Calculated properties

formula  space group  system  theory  300 K effective mass for conductivity in the a direction [m0]  c-axis conductivity mass at 300 K [m0]
lithium niobite (LiNbO2)  -  n-type carriers  PBEsol on HSE06 bands with spin–orbit coupling  1.8  12
wurtzite GaP  P63mc  holes  PBEsol on HSE06 bands with spin–orbit coupling  0.59  0.91